DFT results

Within r2SCAN, the orthorhombic HoCoGe2 (110) surface in Cmcm (outermost layer Ho, subsurface Ge) is found to have a surface energy γ of 1.29 J m⁻².

The (110) surface of K2CuO2 in I4/mmm (10.9 Å film) was studied in PBEsol, where its surface energy γ equals 0.21 J m⁻².

Within r²SCAN+rVV10, the scheelite-type YVO4 (114) surface is found to have a surface energy γ of 1.21 J m⁻².

Within r2SCAN, the rhombohedral Ti3Ni4Ga2 (11-20) surface in R-3m (no spin) is found to have a surface energy γ of 1.83 J m⁻².

the tetragonal Rb2K3Ag4TbCu4F32 (101) surface in P4 was studied in r2SCAN (remark: perhaps lowered by a distortion), where its surface energy γ equals 0.31 J m⁻².

Within r²SCAN+rVV10, the tetragonal Li3CuTe2 (100) surface in P-4m2 is found to have a surface energy γ of 0.40 J m⁻².

Within r2SCAN, the cubic Pd3Cu5 (211) surface in Im-3m is found to have a surface energy γ of 1.76 J m⁻².

Within r2SCAN, the cubic MgZr3N (111) surface in Pm-3m is found to have a surface energy γ of 1.90 J m⁻².